Calculated properties

| Crystal | Symmetry | Case | Theory | Remark | Defect formation energy [eV] |
|---|---|---|---|---|---|
| monoclinic Sc2PtGe | P21/m | V_Pt^{×} center, at the Pt-rich extreme | r2SCAN meta-GGA | - | 3.0 |
| Y8SiSe3S4 | R-3m | neutral S vacancy (site 2 of 2), 32-atom cell, from the pure elements | MACE-MPA-0 (machine-learned potential) | - | 4.2 |
| HfV2P | Cmcm | neutral B interstitial, 24-atom cell, from the pure elements | DFT (PBEsol) | - | -0.2 |
| tetragonal Mg5Te4S | I-4m2 | V_Mg^{×} center, at the Mg-rich extreme | r2SCAN+rVV10 | - | 4.2 |
| orthorhombic Ti3Ir2Si3 | Cmcm | Ti_Si^{×} center (next to 2 Ir and 7 Ti), pure-element reservoirs, 48-atom supercell | DFT (PBEsol) | - | 2.1 |
| CsHSe | R3m | neutral Se vacancy, 36-atom cell, from the pure elements | HSE06 hybrid DFT | - | 2.3 |
| orthorhombic ZrRh8Sb2 | Immm | V_Sb^{×} center, pure-element reservoirs, 33-atom supercell | HSE06 hybrid DFT | doubtful: it includes the strain energy of another functional's geometry | 5.2 |
| tetragonal Y2CuAl7 | P4mm | V_Al^{×} center (site 1 of 5), pure-element reservoirs, 30-atom supercell | DFT (PBEsol) | - | 0.6 |
| orthorhombic Ru3NiAl6 | Amm2 | V_Al^{×} center (site 1 of 6), pure-element reservoirs, 30-atom supercell | r2SCAN meta-GGA | - | 3.5 |
| TaFe4Al3 | P4/mmm | neutral Al vacancy (next to 5 Al, 8 Fe and 1 Ta), 32-atom cell, from the pure elements | MACE-MPA-0 (machine-learned potential) | - | 3.0 |
| orthorhombic WSeTe | Pmmn | Se_Te^{×} center, pure-element reservoirs, 24-atom supercell | vdW-DF3-opt2 | doubtful: it includes the strain energy of another functional's geometry | -0.8 |
| Hf3TiSSe7 | P3m1 | neutral Li interstitial, 36-atom cell, from the pure elements | rev-vdW-DF2 | doubtful: it includes the strain energy of another functional's geometry | -1.5 |